β-zirconium nitride bromide by DFT-LDA => cell volume (hexagonal axes) 321.8 Å³, number of formula units Z 6
P$_{5}$Cl$_{3}$O$_{9}$ [No. 8] by r²SCAN+D4 => cell volume (Z = 2) 630.7 Å³
LiKS [No. 129] by r²SCAN+rVV10 => cell volume 126.9 Å³, number of atoms in the cell 6
A15 V3Au [Pm-3n] by DFT (PBEsol) => cell volume 111.1 Å³, number of atoms in the cell 8
Hg$_{5}$S$_{2}$Se$_{3}$ [No. 44] by PBEsol+D3 => cell volume 533.1 Å³, number of atoms in the cell 20
Sc3AgN [I4/mcm] by DFT (r2SCAN) => cell volume (20 atoms) 343.0 Å³
V$_{4}$GeSiN$_{2}$ [No. 187] by DFT (r2SCAN) => cell volume 90.46 Å³, number of atoms in the cell 8
L12 Zn$_{3}$Nb by MACE-MPA-0 (machine-learned potential) => cell volume 61.39 Å³, number of atoms in the cell 4
ZrSiC$_{2}$ [No. 156] by DFT (PBEsol) => cell volume (4 atoms) 52.56 Å³, volume per atom 13.14 Å³
CoZrSb [No. 189] by DFT (r2SCAN) => cell volume (9 atoms) 161.5 Å³
NiRaSi [No. 62] by DFT (r2SCAN) => cell volume (Z = 4) 325.2 Å³
TaNb3C2P2 [P3m1] by PET-MAD-S 1.6 (machine-learned potential) => cell volume (8 atoms) 109.2 Å³, volume per atom 13.65 Å³
FeLi$_{2}$F$_{6}$ [No. 12] by r²SCAN+U => cell volume (Z = 2) 178.6 Å³
ReB [No. 141] by DFT (PBEsol) => cell volume 159.8 Å³, number of atoms in the cell 16
Tm4CdHgS8 [F-43m] by MACE-MPA-0 (machine-learned potential) => cell volume 1415 Å³, number of atoms in the cell 56
InNi$_{4}$Ge$_{3}$ [No. 229] by mBEEF => cell volume 208.8 Å³, number of atoms in the cell 16, volume per atom 13.05 Å³
SnZr$_{3}$O$_{8}$ [No. 3] by DFT (r2SCAN) => cell volume 147.6 Å³, number of formula units Z 1
ScTiB4 [P6/mmm] by DFT (r2SCAN) => cell volume (6 atoms) 55.44 Å³
NbPd [P4/mmm] by DFT (r2SCAN) => cell volume (2 atoms) 32.20 Å³, volume per atom 16.10 Å³
Zn$_{3}$LiSbO$_{6}$ [No. 167] by DFT (PBE) => cell volume (hexagonal axes) 815.0 Å³, number of atoms in the cell 66, volume per atom 12.35 Å³
Mg3Nb4CrC8 [R-3m] by DFT (PBEsol) => cell volume (hexagonal axes, Z = 3) 515.0 Å³
GaNi$_{4}$Ta [No. 216] by PET-OMat-S (machine-learned potential) => cell volume 298.5 Å³, number of atoms in the cell 24
Ta$_{3}$MnS$_{6}$ [No. 193] by r²SCAN+rVV10 => cell volume 360.2 Å³, number of atoms in the cell 20
NiRbO$_{6}$I [No. 149] by PBEsol+U => cell volume 134.8 Å³, number of formula units Z 1
Ga$_{7}$As$_{4}$Sb$_{3}$ [No. 160] by GAM => cell volume (hexagonal axes, 42 atoms) 1163 Å³, volume per atom 27.70 Å³
SrNiH3 [P63/mmc] by DFT (r2SCAN) => cell volume (Z = 6) 301.8 Å³
GeSi$_{2}$C$_{2}$Sn [No. 156] by r²SCAN+D3(BJ) => cell volume (6 atoms) 92.39 Å³
MoReS$_{2}$Se$_{2}$ [No. 6] by PBE+D3(BJ) => cell volume (12 atoms) 218.4 Å³
WLi$_{3}$O$_{3}$N [No. 186] by DFT (r2SCAN) => cell volume 177.3 Å³, number of formula units Z 2, volume per atom 11.08 Å³
CaSrS$_{2}$O$_{8}$ [No. 148] by DFT (r2SCAN) => cell volume (hexagonal axes) 463.3 Å³, number of formula units Z 3
Pd$_{3}$Ra$_{2}$ [No. 71] by r²SCAN+rVV10 => cell volume (Z = 2) 262.9 Å³
SnAg$_{2}$Te$_{3}$ [No. 36] by PET-MAD-S 1.6 (machine-learned potential) => cell volume 809.1 Å³, number of atoms in the cell 24